Calculated properties

Within r2SCAN meta-GGA, CuPt8Pd2 (#12) is found to have a formation energy relative to the convex hull of 83 meV per atom, a crystal binding energy relative to isolated atoms of 5.22 eV per atom, a D(E_F) of 1.23 per eV per atom, a band value of the electronic specific heat coefficient of 32.0 mJ/(mol K²), a ρ_calc of 17.68 g/cc and an energy of formation including the spin-orbit interaction of 0.015 eV per atom.

spinel MgTm2Se4 was studied in r²SCAN+rVV10, where its molar heat capacity at constant volume at 50 K equals 63.0 J/(mol K), its molar heat capacity at constant volume at 100 K equals 121.8 J/(mol K), its molar heat capacity at constant volume at 200 K equals 157.5 J/(mol K), its molar heat capacity at constant volume at 298 K equals 166.6 J/(mol K), its molar heat capacity at constant volume at 600 K equals 172.2 J/(mol K) and its molar heat capacity at constant volume at 1000 K equals 173.6 J/(mol K).

Within r2SCAN meta-GGA, BaTa2O6 (P-31m) is found to have a molar heat capacity at constant volume at 50 K of 44.1 J/(mol K), a molar heat capacity at constant volume at 100 K of 82.8 J/(mol K), a molar heat capacity at constant volume at 200 K of 137.7 J/(mol K), a molar heat capacity at constant volume at 298 K of 171.0 J/(mol K), a molar heat capacity at constant volume at 600 K of 207.9 J/(mol K) and a molar heat capacity at constant volume at 1000 K of 217.8 J/(mol K).

CuSeS (#31) was studied in r2SCAN meta-GGA, where its formation energy relative to the convex hull equals 50 meV per atom, its crystal binding energy relative to isolated atoms equals 3.27 eV per atom, its D(E_F) equals 0.45 per eV per atom, its band value of the electronic specific heat coefficient equals 3.15 mJ/(mol K²) and its ρ_calc equals 5.39 g/cc.

Within r²SCAN+rVV10, MnGeON (#129) is found to have a formation energy relative to the convex hull of 349 meV per atom, a crystal binding energy relative to isolated atoms of 4.54 eV per atom, a D(E_F) of 0.011 per eV per atom, a band value of the electronic specific heat coefficient of 0.12 mJ/(mol K²) and a ρ_calc of 4.80 g/cc.

Pt2ZrSc3 (#26) was studied in r2SCAN meta-GGA, where its formation energy relative to the convex hull equals 18 meV per atom, its crystal binding energy relative to isolated atoms equals 5.85 eV per atom, its D(E_F) equals 0.86 per eV per atom, its band value of the electronic specific heat coefficient equals 12.18 mJ/(mol K²), its ρ_calc equals 8.37 g/cc and its energy of formation including the spin-orbit interaction equals -0.997 eV per atom.

AlNiFeTi (#216) was studied in PBEsol+DMFT, where its coefficient of the T-linear term in the electronic heat capacity equals 14.024 mJ/(mol K²).

Within r²SCAN, harmonic, Y2CsF7 (#65) is found to have an upper-to-lower edge frequency ratio of the lowest phonon band gap (r2SCAN, 1 if no gap) of 1.02, a zero-point vibrational energy (ZPVE) from the r2SCAN meta-GGA of 41.8 meV per atom and a S_vib(298 K, r2SCAN) of 305 J/(mol K).

SnGa3Ir4La2 (#115) was studied in r2SCAN meta-GGA, where its formation energy relative to the convex hull equals 14 meV per atom, its crystal binding energy relative to isolated atoms equals 5.59 eV per atom, its D(E_F) equals 0.51 per eV per atom, its band value of the electronic specific heat coefficient equals 12.0 mJ/(mol K²), its ρ_calc equals 11.6 g/cc and its energy of formation including the spin-orbit interaction equals -0.762 eV per atom.

Y3Ni (Pnma) was studied in r²SCAN+DMFT at 600 K with a fixed double counting, where its magnetic-ion contribution to the states at the poorer edge of the DMFT gap (0 if there is no gap or a wide band sets it) equals 0.00 % and its electronic heat capacity coefficient by DMFT equals 8.56 mJ/(mol K²).

Cu3PtRh3 (#160) (same cell size and shape as Co3PtCu3) was studied in PBEsol+DMFT, where its coefficient of the T-linear term in the electronic heat capacity equals 24.402 mJ/(mol K²).

GaNi2Sc3 (#123) was studied in PBEsol+DMFT, where its coefficient of the T-linear term in the electronic heat capacity equals 10.692 mJ/(mol K²).

Within r2SCAN meta-GGA, Al2AuSc (#123) is found to have a formation energy relative to the convex hull of 81 meV per atom, a crystal binding energy relative to isolated atoms of 4.25 eV per atom, a D(E_F) of 0.34 per eV per atom, a band value of the electronic specific heat coefficient of 3.16 mJ/(mol K²), a ρ_calc of 7.14 g/cc and an energy of formation including the spin-orbit interaction of -0.611 eV per atom.

Within r2SCAN meta-GGA, RuWSc2C3 (#8) is found to have a formation energy relative to the convex hull of 18 meV per atom, a crystal binding energy relative to isolated atoms of 6.92 eV per atom, a D(E_F) of 0.35 per eV per atom, a band value of the electronic specific heat coefficient of 5.81 mJ/(mol K²), a ρ_calc of 7.57 g/cc and an energy of formation including the spin-orbit interaction of -0.466 eV per atom.

Mo5KO13 (#4) was studied in r²SCAN+U, where its molar heat capacity at constant volume at 50 K equals 51 J/(mol K), its molar heat capacity at constant volume at 100 K equals 144 J/(mol K), its molar heat capacity at constant volume at 200 K equals 285 J/(mol K), its molar heat capacity at constant volume at 298 K equals 361 J/(mol K), its molar heat capacity at constant volume at 600 K equals 439 J/(mol K) and its molar heat capacity at constant volume at 1000 K equals 460 J/(mol K).

Within r2SCAN meta-GGA, Ir4Ti3Sc (#123) is found to have a formation energy relative to the convex hull of 47 meV per atom, a crystal binding energy relative to isolated atoms of 6.77 eV per atom, a D(E_F) of 0.85 per eV per atom, a band value of the electronic specific heat coefficient of 16.00 mJ/(mol K²), a ρ_calc of 12.96 g/cc and an energy of formation including the spin-orbit interaction of -0.943 eV per atom.

Within r2SCAN meta-GGA, AuY2S (#63) is found to have a formation energy relative to the convex hull of 5 meV per atom, a crystal binding energy relative to isolated atoms of 5.26 eV per atom, a D(E_F) of 0.47 per eV per atom, a band value of the electronic specific heat coefficient of 4.44 mJ/(mol K²), a ρ_calc of 7.41 g/cc and an energy of formation including the spin-orbit interaction of -1.628 eV per atom.

Within r²SCAN, harmonic, Bi2Ca4O9 (#165) is found to have an upper-to-lower edge frequency ratio of the lowest phonon band gap (r2SCAN, 1 if no gap) of 1, a zero-point vibrational energy (ZPVE) from the r2SCAN meta-GGA of 58.3 meV per atom and a S_vib(298 K, r2SCAN) of 315 J/(mol K).

Within r2SCAN meta-GGA, Au5Cu2 (#15) is found to have a formation energy relative to the convex hull of 29 meV per atom, a crystal binding energy relative to isolated atoms of 3.57 eV per atom, a D(E_F) of 0.29 per eV per atom, a band value of the electronic specific heat coefficient of 4.76 mJ/(mol K²), a ρ_calc of 16.5 g/cc and an energy of formation including the spin-orbit interaction of -0.017 eV per atom.

Within r2SCAN meta-GGA, Ga2Rh (#62) is found to have a formation energy relative to the convex hull of 0.0 meV per atom, a crystal binding energy relative to isolated atoms of 4.28 eV per atom, a D(E_F) of 0.18 per eV per atom, a band value of the electronic specific heat coefficient of 1.26 mJ/(mol K²) and a ρ_calc of 9.00 g/cc.

Pd9Mg2As (#123) was studied in r2SCAN meta-GGA, where its formation energy relative to the convex hull equals 86 meV per atom, its crystal binding energy relative to isolated atoms equals 3.98 eV per atom, its D(E_F) equals 0.78 per eV per atom, its band value of the electronic specific heat coefficient equals 22.2 mJ/(mol K²) and its ρ_calc equals 9.89 g/cc.

LaTeO4F (#12) was studied in r2SCAN meta-GGA, where its vibrational entropy at 50 K equals 23.8 J/(mol K), its vibrational entropy at 100 K equals 65.1 J/(mol K), its vibrational entropy at 200 K equals 135.8 J/(mol K), its vibrational entropy at 298 K equals 187.6 J/(mol K), its vibrational entropy at 600 K equals 294.7 J/(mol K) and its vibrational entropy at 1000 K equals 379.4 J/(mol K).

Within r2SCAN meta-GGA, ScAgAl2 (P4/mmm) is found to have a formation energy relative to the convex hull of 57 meV per atom, a crystal binding energy relative to isolated atoms of 3.87 eV per atom, a D(E_F) of 0.42 per eV per atom, a band value of the electronic specific heat coefficient of 3.92 mJ/(mol K²) and a ρ_calc of 4.87 g/cc.

CdGdCsSe3 (#63) was studied in r²SCAN+rVV10, where its vibrational entropy at 50 K equals 50.4 J/(mol K), its vibrational entropy at 100 K equals 118.8 J/(mol K), its vibrational entropy at 200 K equals 210.0 J/(mol K), its vibrational entropy at 298 K equals 267.6 J/(mol K), its vibrational entropy at 600 K equals 370.2 J/(mol K) and its vibrational entropy at 1000 K equals 446.4 J/(mol K).